First-principles data

compound, symmetry, system, theory, remark, result
ZnInAsSe, "R3m, no. 160", at 300 K, r²SCAN+rVV10, -, κ_L along a in a single 100 nm grain 5.3 W m-1 K-1; grain-interior phonon thermal conductivity parallel to b at 100 nm grain size 5.3 W m-1 K-1; κ_L ∥ c (within one 100 nm grain) 4.2 W m-1 K-1
2H delafossite CuGaO₂, -, -, r2SCAN, -, ΔE_f -1.51 eV per atom
Ti₅As₃, "P6₃/mcm, no. 193", -, LDA, -, average DOS within approximately ±0.4 eV of the Fermi level 0.940 states/eV per atom
Mn₅Co₆Al, "Cmmm, no. 65", -, r²SCAN + spin-orbit coupling, -, magnetic hardness parameter √(K/(μ₀M_s²)) 0.13; spin-only saturation magnetization μ₀M_s 1.70 T
SiC, -, "P migration by the interstitial mechanism, 3C, charge +3", r2SCAN, "In r2SCAN a form with the displaced host atom further from the guest, or the host further rearranged, lies up to 0.5 eV below the lowest compact form; this method missed its lab check", three-dimensional diffusion barrier 1.73 eV
CdRhF₅, "C2/c, no. 15", -, r2SCAN, -, electron effective mass 1.70 m₀
Sr2Mg3Pd4, Cmce, -, r2SCAN, -, average Bader volume of Sr 19.1 Å^3; average Bader volume of Mg 7.5 Å^3; average Bader volume of Pd 32.3 Å^3
SrNi, "P6₃/mmc, no. 194", -, r²SCAN+rVV10, "metallic, and in good metals electrons carry most of the heat", "ratio of bulk modulus to shear modulus 2.41; P-wave velocity V_P 3.26 km/s; shear sound velocity 1.69 km/s; average sound velocity 1.89 km/s; Debye temperature 185 K; κ_ph,min 0.40 W m-1 K-1"
CuZn₂AlSe₄, "I4̄2m, no. 121", Co-on-Zn substitution, HSE06, -, transition level ε(0/−) measured from the VBM 2.09 eV; transition level ε(0/−) measured down from the CBM 0.15 eV
CsNaNbF₆, "P3̄1c, no. 163", -, HSE06, -, calculated smallest valence-to-conduction band separation at the same k-point 2.41 eV
Ba₂SrNa, "Cmmm, no. 65", -, r2SCAN, -, "theoretical density 2.765 g cm⁻³; average nearest-neighbour interatomic distance 4.186 Å; a-axis lattice constant 6.325 Å; cell length b 6.329 Å; unit-cell parameter c 11.56 Å; ⟨d_NN⟩ (Na site, 14-fold coordination) 4.441 Å"
Co₄(C₂O₄)(PO₄)₂·2H₂O, "P2₁/c, no. 14", -, r²SCAN+U+rVV10, -, ΔE_f -1.61 eV per atom
Y₂Ag₂SiGe, "P6̄m2, no. 187", 1 + 1 superlattice, PET-MAD-S 1.6 (machine-learned potential), -, modulus of rigidity (Hill average) 46.17 GPa; modulus of elasticity (Hill average) 117.0 GPa; max. Γ phonon freq. (computed cell) 288.0 cm^-1; ν (Hill average) 0.267; polycrystalline longitudinal sound velocity 4.718 km/s; transverse wave speed c_T in a polycrystalline solid 2.662 km/s
Ca₂Bi₂O₅, "P1̄, no. 2", electron transport, r²SCAN + spin-orbit coupling, -, Seebeck coefficient S at room temperature and doping concentration 1e+18 cm⁻³ -634 μV K⁻¹; Seebeck coefficient S at room temperature and doping concentration 1e+19 cm⁻³ -436 μV K⁻¹; Seebeck coefficient S at room temperature and doping concentration 1e+20 cm⁻³ -236 μV K⁻¹; Seebeck coefficient S at room temperature and doping concentration 1e+21 cm⁻³ -21 μV K⁻¹
Li₃BrI₂, "Imm2, no. 44", "(010)-oriented surface, 13.1 Å film", HSE06, -, surface EA 2.02 eV
Ti₂Nb₂In, "C2/m, no. 12", -, r2SCAN, -, ΔE_f -0.09 eV per atom
Cu2SiS3, Cmc21, +2.25% biaxial strain in the (010) plane, r2SCAN, -, softest optical mode frequency at q = 0 (negative if unstable) 69.94 cm^-1; ε_∞ (isotropic average) 7.917; polarization-averaged long-wavelength refractive index 2.814
Ba₂Au₃Zn₄In, "P4̄m2, no. 115", -, r2SCAN, -, K_0 60 GPa
TaCr₄Ga, "F4̄3m, no. 216", -, r2SCAN, -, atomic volume 13.0 Å³ per atom
MnRhGa2, P4/mmm, -, r2SCAN, -, interband ε_2 at 0.5 eV 25; interband ε_2 at 0.75 eV 24; interband ε_2 at 1 eV 22; interband ε_2 at 1.25 eV 19; interband ε_2 at 1.5 eV 17; interband ε_2 at 2 eV 14
Tl3PaU3S8, R-3m, -, r²SCAN+rVV10, -, saturation magnetic polarisation J_s 0.27 T
Y₂Ru₅Al₉, "I4/mmm, no. 139", -, r2SCAN, -, L* (CIELAB colour) 75; CIELAB a* 1; CIELAB b* 4; chroma C* 4
Ba₄Ti₃O₁₀, "Fmm2, no. 42", "Al-on-Ti substitution, site 8c at 0 0.14 0.49, in the growth that favours it most", r²SCAN with HSE06 band edges, -, formation energy E_f of the defect with charge +1 for a Fermi level at the top of the valence band 1.07 eV; formation energy E_f of the defect with charge -1 for a Fermi level at the top of the valence band 2.23 eV
SnCuGe, "F4̄3m, no. 216", -, HSE06, -, atomic volume 19.9 Å³ per atom